DFT results

With DFT-r2SCAN, we obtain for hexagonal SrVO3F in P-62c a unit-cell volume (Z = 6) of 516.6 Å³.
With PBE+D3(BJ), we obtain for trigonal ZrSeTe in P3m1 a unit-cell volume (Z = 1) of 78.74 Å³.
Calculations on rhombohedral Cd2Zn5S4Se3 in R3m with DFT-PBEsol yield a unit-cell volume (hexagonal axes, Z = 3) of 927.1 Å³.
With r2SCAN-L, we obtain for tetragonal ZrIn2Al in I-4m2 a unit-cell volume of 167.1 Å³ and a number of atoms in the cell of 8.